Calculated properties

Formula & Space group & Method & Result \\
\hline
Co2VNb & P4/mmm & r2SCAN meta-GGA & nearest neighbours (V–Co) 2.53 Å; nearest neighbours (Nb–Co) 2.65 Å \\
Sn2Nb3Hf3 & R32 & r2SCAN meta-GGA & nearest neighbours (Hf–Nb) 2.72 Å; nearest neighbours (Hf–Sn) 3.01 Å \\
SiOF2 & P21 & r2SCAN+rVV10 & nearest neighbours (Si–F) 1.57 Å; nearest neighbours (Si–O) 1.60 Å \\
Cs2GeOSeS & C2/m & r2SCAN+rVV10 & nearest neighbours (Ge–O) 1.85 Å; nearest neighbours (Ge–S) 2.16 Å; nearest neighbours (Ge–Se) 2.29 Å; nearest neighbours (Cs–S) 3.42 Å \\
Ta2NbGe & Cmcm & r2SCAN meta-GGA & nearest neighbours (Ta–Ge) 2.61 Å; nearest neighbours (Nb–Ge) 2.72 Å \\
MgGa2Te2Se2 & P1 & r2SCAN+rVV10 & nearest neighbours (Ga–Se) 2.43 Å; nearest neighbours (Mg–Se) 2.58 Å; nearest neighbours (Ga–Te) 2.61 Å \\
Pd2HfLi2 & I4/mmm & r2SCAN meta-GGA & nearest neighbours (Li–Li) 2.72 Å; nearest neighbours (Hf–Pd) 2.77 Å \\
Al4IrSr & Cmcm & r2SCAN meta-GGA & nearest neighbours (Ir–Al) 2.42 Å; nearest neighbours (Al–Al) 2.67 Å; nearest neighbours (Sr–Al) 3.20 Å \\
Nd2O2S & P-3m1 & r2SCAN meta-GGA & nearest neighbours (Nd–O) 2.37 Å; nearest neighbours (Nd–S) 2.99 Å \\
TeClF3 & P41 & r2SCAN+rVV10 & nearest neighbours (Te–F) 1.86 Å; nearest neighbours (Te–Cl) 2.31 Å \\
NaSn(C2O4)F·H2O & P-1 & r2SCAN+rVV10 & nearest neighbours (H–O) 0.97 Å; nearest neighbours (C–O) 1.24 Å; nearest neighbours (Sn–F) 2.05 Å; nearest neighbours (Na–F) 2.29 Å \\
Sn5AuTe4 & I4/mmm & r2SCAN+rVV10 & nearest neighbours (Au–Sn) 2.76 Å; nearest neighbours (Sn–Te) 3.09 Å \\